First-principles data

r²SCAN predicts that GaMn2TiC2 [P6_3/mmc] has a net moment of 0.00 μB/formula unit.

r²SCAN predicts that Ag2ICl2 [Immm] has a net moment of 0.00 μB/formula unit.

PBEsol predicts that FeCo2MnNi4 [P-4m2] (remark: another spin order may be lower) has a net moment of 10.63 μB/formula unit.

r²SCAN predicts that Na2PtH6 [I4/mmm] has a net moment of 0.00 μB/formula unit.

HSE06 gives zinc-blende BeSe [F-43m] a net moment of 0.00 μB/formula unit.

r²SCAN+rVV10 gives HgSe [Pnma] a net moment of 0.00 μB/formula unit.

r²SCAN predicts that CsRu(AsO4)2 [P-3] has a net moment of 0.00 μB/formula unit.

PBEsol gives NiFeMn [I4mm] (remark: doubtful: the cells may be in different spin or electronic states, so their differences needn't come from the stated change; another spin order may be lower) a net moment of 0.57 μB/formula unit.

PBE+U gives Mn2TeSe2O8 [C2/c] a net moment of 0.00 μB/formula unit.

r²SCAN gives Ga8CoV [Pm-3m] a net moment of 0.00 μB/formula unit.

r²SCAN predicts that Ru4VZr3 [Im-3m] (remark: another spin order may be lower) has a net moment of 1.50 μB/formula unit.

r²SCAN+U predicts that NiKPO4 [Pna2_1] has a net moment of 0.00 μB/formula unit.

r²SCAN+U gives WNb9O25 [C2] a net moment of 0.93 μB/formula unit.

PBEsol predicts that Ir2Co [P-3m1] (remark: doubtful; other calculations of this phase find no net moment) has a net moment of 1.44 μB/formula unit.

r²SCAN predicts that BiRhO3 [Pnma] has a net moment of 0.00 μB/formula unit.

r²SCANh gives Al8Ag7KO16 [P1] a net moment of 0.00 μB/formula unit.

r²SCAN+rVV10 predicts that Heusler Pd2MnGe [Fm-3m] has a net moment of 4.30 μB/formula unit.

PBEsol+SOC gives CoNd2O4 [I4/mmm] (remark: doubtful; other calculations of this phase find no net moment) a net moment of 3.82 μB/formula unit.

HSE06 gives Bi2LuO4Cl [P4/mmm] a net moment of 0.00 μB/formula unit.

r²SCAN+rVV10 gives Cd4Rh2Mn [P4/mmm] a net moment of 0.00 μB/formula unit.

r²SCAN+rVV10 predicts that Ba2AsBr [R-3m] has a net moment of 0.00 μB/formula unit.

N12 predicts that AuCoCaSi2 [I-4m2] (remark: another spin order may be lower) has a net moment of 0.93 μB/formula unit.

LDA gives Cr5Te8 [P-3m1] a net moment of 14.09 μB/formula unit.

r²SCAN+rVV10 predicts that NpAuCsS3 [Cmcm] has a net moment of 3.0 μB/formula unit.